Computed values

GaCrSnO6 (P4_2nm)
functional: r2SCAN+U
remark: may be too low, without LO-TO splitting
ω_max: 782 cm-1

Cs2ZrBr5Cl (I4mm)
functional: PBEsol
calculated E_gap: 2.7 eV